First-principles data

- O7Sc2Ti2 in C2/m, #12: DFT-r2SCAN mass density 3.43 g/cm^3, cohesive energy per atom 6.95 eV/atom
- Ga5KTe8 in P2, #3: DFT-r2SCAN mass density 4.90 g/cm^3, energy relative to the most stable decomposition products 25 meV/atom, cohesive energy per atom 2.88 eV/atom
- O3VYb in P-1, #2: r2SCAN+U mass density 8.25 g/cm^3, energy relative to the most stable decomposition products -45 meV/atom, electronic DOS g(EF) 0.62 per eV per atom
- Cr2GeZn in P4/mmm, #123: DFT-r2SCAN mass density 6.79 g/cm^3, energy relative to the most stable decomposition products 60 meV/atom, cohesive energy per atom 3.07 eV/atom, electronic DOS g(EF) 0.31 per eV per atom